* orthorhombic Rh₄SnBi (No. 31): r2SCAN+rVV10 bulk modulus 187 GPa
* bcc Nb: rev-vdW-DF2 bulk modulus 177 GPa [measured: bulk modulus 171.8 GPa (bcc, single crystal)]
* MgCrCo2B4 (Pmmm): PBEsol bulk modulus 192 GPa
* orthorhombic Y₃SiN (No. 63): r2SCAN bulk modulus 96 GPa
* monoclinic Ni₃ZnB₂ (No. 12): r2SCAN bulk modulus 216 GPa
* Bi4As3Te (Pm): r2SCAN+rVV10 bulk modulus 44 GPa
* tetragonal CaRu₂GeAs (No. 107): r2SCAN bulk modulus 114 GPa
* orthorhombic MnFeB₂ (No. 38): r2SCAN bulk modulus 239 GPa